DFT results

* LaLuSeS2 (Pnma): the study of doping limits (r²SCAN, against HSE06's band edges) p-type doping limit above the valence-band top -0.25 eV, n-type doping limit below the conduction-band bottom -0.29 eV, higher doping limit -0.25 eV
* K2BeZnP2 (Pmmn, No. 59): the study of doping limits (r²SCAN+rVV10, against HSE06's band edges) p-type doping limit above the valence-band top -0.67 eV, n-type doping limit below the conduction-band bottom -0.50 eV